Calculated properties

[r2SCAN+U] NiFeHfO5 [P-1]: cell volume = 370.9 Å³, number of formula units Z = 4, volume per atom = 11.59 Å³
[DFT (PBEsol)] ZnTi₈C₄ [No. 87]: cell volume V = 339.4 Å³, number of atoms in the cell = 26
[DFT (PBE)] Dy3Cr2B2C3 [I4/mmm]: unit-cell volume = 275.6 Å³, number of atoms in the cell = 20, volume per atom = 13.78 Å³
[PET-OMat-S (machine-learned potential)] Au₉MnTi₂ [No. 123]: unit cell volume (12 atoms) = 211.7 Å³
[HSE06 hybrid DFT] ZnPd₃O₆ [No. 65]: unit cell volume = 216.6 Å³, number of formula units Z = 2
[DFT (PBEsol)] Sn3N4 [I-43d]: unit cell volume = 409.8 Å³, number of atoms in the cell = 28
[HISS] Cu₃La₄Ge [No. 25]: cell volume V = 210.5 Å³, number of atoms in the cell = 8, volume per atom = 26.31 Å³
[r2SCAN meta-GGA] InAu₄Ag₂ [No. 139]: cell volume V = 268.2 Å³, number of atoms in the cell = 14, volume per atom = 19.16 Å³
[MACE-MPA-0 (machine-learned potential)] ZnFeMn₂C [No. 123]: conventional cell volume (5 atoms) = 57.47 Å³
[r2SCAN meta-GGA] AlAgTa [No. 74]: unit cell volume (12 atoms) = 195.1 Å³
[DFT (PBEsol)] PbSi₇ [No. 35]: cell volume V = 372.7 Å³, number of formula units Z = 2
[LAK] TiMoC₂ [No. 166]: volume of the conventional unit cell (hexagonal axes) = 125.0 Å³, number of formula units Z = 3, volume per atom = 10.42 Å³
[PET-OMat-S (machine-learned potential)] MgGeS₂ [No. 166]: unit-cell volume (hexagonal axes, 12 atoms) = 231.0 Å³
[r2SCAN+rVV10] NaMgP7 [P213]: unit-cell volume = 724.3 Å³, number of atoms in the cell = 36
[optB88-vdW] Pb₃S₂Se [No. 71]: unit cell volume (Z = 2) = 341.8 Å³, volume per atom = 28.48 Å³
[r2SCAN meta-GGA] Al₂Cu₃Ni₃ [No. 166]: unit cell volume (hexagonal axes, 24 atoms) = 276.0 Å³
[r2SCAN meta-GGA] MgCa₄S₅ [No. 87]: unit cell volume (20 atoms) = 441.0 Å³, volume per atom = 22.05 Å³
[MS-B86bl] NiAgCo₄ [No. 187]: volume of the conventional unit cell (6 atoms) = 70.79 Å³
[DFT (PBEsol)] TaHfBa₂O₆ [No. 123]: volume of the unit cell (10 atoms) = 139.2 Å³, volume per atom = 13.92 Å³
[r2SCAN meta-GGA] In₃Ni₈Ag [No. 160]: unit cell volume (hexagonal axes) = 479.8 Å³, number of formula units Z = 3, volume per atom = 13.33 Å³
[r2SCAN+U] IrFeO₄ [No. 14]: conventional cell volume (Z = 2) = 127.0 Å³
[r2SCAN meta-GGA] NiPt4InP [P4/mmm]: cell volume = 106.0 Å³, number of formula units Z = 1
[r2SCAN meta-GGA] SnTi₂Mg [No. 225]: unit cell volume (16 atoms) = 295.5 Å³
[r2SCAN meta-GGA] Os₃RuMn [No. 51]: unit cell volume = 275.0 Å³, number of atoms in the cell = 20, volume per atom = 13.75 Å³